DFT results

CaCdGe2O6 in R3 (carriers: electrons) was studied in PBEsol, with HSE06's band energies, where its acoustic-phonon resistivity share ρ_ac/ρ for electrons (nearest 5%) equals 5 % and its n-type density-of-states effective mass from HSE06 bands equals 0.30 m0.

Within PBEsol, with HSE06's band energies, KMgP in P4/nmm (carriers: electrons) is found to have an acoustic-phonon resistivity share ρ_ac/ρ for electrons (nearest 5%) of 0.0 % and an n-type density-of-states effective mass from HSE06 bands of 0.23 m0.